r2SCAN+rVV10 run on YO2F (space group P-6m2, hexagonal) finished: conventional cell volume (Z = 1) = 56.64 Å³, volume per atom = 14.16 Å³